PrY3Zn2 (P4/mmm) was studied in DFT (PBEsol), where its f → unoccupied band transition energy within Hubbard-I equals 3.3 eV.